First-principles data

- monoclinic Mg8Ir2Cu (No. 12): r2SCAN formation energy from the elements -0.22 eV/atom
- monoclinic aluminum tantalate (No. 14): r2SCAN formation energy from the elements -3.14 eV/atom
- orthorhombic lithium borohydride (No. 62): r2SCAN+D3 formation energy from the elements -0.38 eV/atom; vs expt.: formation enthalpy -191 kJ/mol, or -0.33 eV/atom (orthorhombic)
- monoclinic Fe2ScI8 (No. 12): r2SCAN+U+rVV10 formation energy from the elements -0.67 eV/atom
- orthorhombic lead fluorobromide (No. 62): revTPSS formation energy from the elements -1.64 eV/atom
- LiNbO3-type zinc metagermanate: LDA formation energy from the elements -1.86 eV/atom
- tetragonal SrPbHg2F8 (No. 119): r2SCAN formation energy from the elements -2.51 eV/atom
- tetragonal TiNi5Ge (No. 139): r2SCAN formation energy from the elements -0.37 eV/atom
- Cr6PdGa (Pm-3): LDA (remark: doubtful: it includes the strain energy of another functional's geometry) formation energy from the elements 0.05 eV/atom
- tetragonal Ag2TeI4 (No. 87): MACE-MPA-0 (machine-learned potential) formation energy from the elements -0.33 eV/atom
- SrGa4S7 (C2/c): vdW-DF2 formation energy from the elements -1.05 eV/atom
- cubic TiMnRhGe (No. 216): LDA formation energy from the elements -0.64 eV/atom
- orthorhombic BaZn2Ga (No. 38): r2SCAN formation energy from the elements -0.32 eV/atom
- hexagonal Ti6PdAs2 (No. 189): r2SCAN formation energy from the elements -0.72 eV/atom
- monoclinic AuCu3O2 (No. 3): N12 formation energy from the elements -0.26 eV/atom
- In6Al7 (R-3m): r2SCAN formation energy from the elements 0.14 eV/atom
- monoclinic calcium acid pyrophosphate (No. 15): r2SCAN formation energy from the elements -2.33 eV/atom
- triclinic Rb4PdSi2O7 (No. 2): r2SCAN formation energy from the elements -2.23 eV/atom
- MoON (Pmn21): r2SCAN formation energy from the elements -1.09 eV/atom
- rhombohedral LaBiFe2O6 (No. 155): HSE06 formation energy from the elements -1.99 eV/atom
- tetragonal Pd2SSe (No. 115): RPA@r2SCAN formation energy from the elements -0.39 eV/atom
- rhombohedral CaBi2PtO6 (No. 146): r2SCAN formation energy from the elements -1.48 eV/atom
- CdSn0.65Si0.35As2 (I-42d), random alloy: r2SCAN+rVV10 formation energy from the elements -0.17 eV/atom
- orthorhombic Al3As2Sb (No. 31): PET-OMAD-S+D3(BJ) (machine-learned potential) formation energy from the elements -0.23 eV/atom